Simulation summary

At the optB88-vdW level, Zn2SrCs2Se2S2 (C2/m, monoclinic) shows a unit cell volume (18 atoms) of 539.0 Å³.
According to PET-OMat-S (machine-learned potential), AgNiSc2 (P4/mmm, tetragonal) has a conventional cell volume (4 atoms) of 72.28 Å³.
According to HSE06+D3(BJ), Ti2HfS6 (P-31m, trigonal) has a conventional cell volume (Z = 1) of 171.3 Å³.
According to r2SCAN+rVV10, LiO2 (Pbca) has a unit cell volume (Z = 4) of 111.7 Å³.